Simulation summary

We ran r2SCAN meta-GGA on Sr₂FeO₂F₂ (I4/mmm) (remark: another spin order may be lower) and found that its total magnetization is 3.79 μB per formula unit.
When cadmium cyanamide (P6̄m2) is calculated with r²SCAN+rVV10, the total magnetization is 0.00 μB per formula unit.
When AgMg₂AlS₄ (I4̄2m) is calculated with r²SCAN+rVV10, the total magnetization is 0.00 μB per formula unit.
When Mn₂Ir₂Al (I4/mmm) is calculated with r2SCAN meta-GGA, the total magnetization is 0.00 μB per formula unit.
We ran r2SCAN meta-GGA on Na₃PdMnO₄ (Cmcm) and found that its total magnetization is 0.00 μB per formula unit.
When LaRuSi2 (P21/m) is calculated with r2SCAN meta-GGA, the total magnetization is 0.00 μB per formula unit.
When KCr₂F₇ (Cmmm) is calculated with r2SCAN meta-GGA, the total magnetization is 0.00 μB per formula unit.
When cobalt dioxide (C2/m) is calculated with r²SCAN+U+rVV10, the total magnetization is 0.00 μB per formula unit.
We ran r2SCAN meta-GGA on KSbSe₂ (Cc) and found that its total magnetization is 0.00 μB per formula unit.
We ran r2SCAN meta-GGA on TlAgW₂O₈ (P2) and found that its total magnetization is 0.00 μB per formula unit.
We ran r2SCAN meta-GGA on PbVBO4 (Cmce) (remark: another spin order may be lower) and found that its total magnetization is 2.00 μB per formula unit.
We ran r²SCANh on Ba3NbBi3O (Pnma) and found that its total magnetization is 0.00 μB per formula unit.
We ran r2SCAN meta-GGA on FeCo₂Sn₃ (Pmma) and found that its total magnetization is 0.00 μB per formula unit.
We ran r²SCAN+rVV10 on CsPb₂BiSe₂S₂ (R3̄m) and found that its total magnetization is 0.00 μB per formula unit.
When cubic cesium perchlorate is calculated with r2SCAN meta-GGA, the total magnetization is 0.00 μB per formula unit.
We ran r2SCAN meta-GGA on ZrTiSb (I4/mmm) and found that its total magnetization is 0.00 μB per formula unit.
We ran r²SCAN+rVV10 on Mg2ZnSe2S (P21) and found that its total magnetization is 0.00 μB per formula unit.
When chromium(III) oxychloride (Pmmn) is calculated with PBE+U, the total magnetization is 3.0 μB per formula unit.
When Li2InI3 (Cmcm) is calculated with vdW-DF3-opt2, the total magnetization is 0.00 μB per formula unit.
We ran r2SCAN meta-GGA on LiFeRhSn (F-43m) and found that its total magnetization is 3.85 μB per formula unit.
When Tl₂HgPdF₆ (C2/m) is calculated with r2SCAN meta-GGA, the total magnetization is 0.00 μB per formula unit.
When MgNi₂F₈ (I422) is calculated with r2SCAN meta-GGA (remark: another spin order may be lower), the total magnetization is 2.00 μB per formula unit.
We ran r2SCAN meta-GGA on Ti2Ni3Sn2 (R3m) and found that its total magnetization is 0.00 μB per formula unit.
When U₂Mo₃Ge₄ (P2₁/c) is calculated with r2SCAN meta-GGA, the total magnetization is 4.43 μB per formula unit.
We ran DFT (PBEsol) on Fe₂Pt₃Co₂ (C2/m) (remark: another spin order may be lower) and found that its total magnetization is 10.18 μB per formula unit.
When BaSrMnSnO₆ (P3m1) is calculated with DFT (PBEsol) (remark: another spin order may be lower), the total magnetization is 3.0 μB per formula unit.
We ran DFT-LDA on Na₄Mn₄PAs₃ (P4mm) and found that its total magnetization is 0.00 μB per formula unit.
When In₃Te (Im3̄m) is calculated with r²SCAN+rVV10, the total magnetization is 0.00 μB per formula unit.
We ran r²SCAN+rVV10 on MoMn2O6 (P-31m) (remark: other calculations of this phase find no net moment) and found that its total magnetization is 7.96 μB per formula unit.
When antiperovskite Co₃ZnC is calculated with DFT (PBEsol) (remark: other calculations of this phase find no net moment), the total magnetization is 1.02 μB per formula unit.
We ran r2SCAN meta-GGA on Nb6C5N (C2/m) and found that its total magnetization is 0.00 μB per formula unit.
When Gd₃O₂Cl₅ (P2₁/m) is calculated with r²SCAN+rVV10 (remark: the magnetic order is undecided), the total magnetization is 0.00 μB per formula unit.